compound  symmetry  system  functional  energy relative to the C2/m ordering [meV/atom]  ν (Hill average)  aggregate compressional wave velocity V_P [km s⁻¹]  transverse acoustic velocity v_T in polycrystalline form [km s⁻¹]  Debye characteristic temperature from elastic data [K]
Co2Cu2Ni  #2  P-1 configuration, 61% heteroatomic pairs  DFT (PBEsol)  -3.117  0.310  5.877  3.084  465.1